formula & case & method & surface energy [J/m2] \\
\hline
413 MAX phase AlN3Ti4 & (20-23)-oriented surface & r2SCAN & 2.24 \\